Calculated properties

At the r2SCAN+rVV10 level, trigonal KSrPuCl6 (P-31c) shows a sizes of spin moments (with spin-orbit coupling, Pu) of 4.55 μB and a net spin moment (with spin-orbit coupling) of 4.86 μB per formula unit.

At the DFT-r2SCAN level, tetragonal WNiIr2 (I4/mmm) shows a sizes of spin moments (with spin-orbit coupling, Ni) of 0.00 μB and a net spin moment (with spin-orbit coupling) of 0.00 μB per formula unit.